Crystal	Space group	System	measured	Theory	Static permittivity
BaSrH<sub>3</sub>Br	No. 12	-	-	r²SCAN+D3(BJ)	10.7
hexagonal gallium(III) sulfide	-	-	Ga2S3 (γ, F-43m): static permittivity 7.5 (298 K, infrared reflectivity)	r²SCANh	9.0
ZnAl<sub>2</sub>SeTe<sub>3</sub>	No. 1	-0.75% uniaxial strain along [001]	-	PBEsol	10.7
BaGdCuSe<sub>3</sub>	No. 63	-	-	r²SCAN+rVV10 and PBEsol	15.5